Compound & Space group & Method & Drude plasma frequency [eV] & Fermi-surface rms average of v_F [×10⁵ m/s] & ρ_0λ product [×10⁻¹⁶ Ω m²] & Lowest free-carrier plasma energy [eV] & Largest intraband plasma frequency [eV] & ρλ product along the best axis [×10⁻¹⁶ Ω m²] \\
\hline
GaZn2CoSr & No. 123 & DFT-r2SCAN & 2.28 & 3.46 & 41.7 & 2.20 & 2.42 & 36.8 \\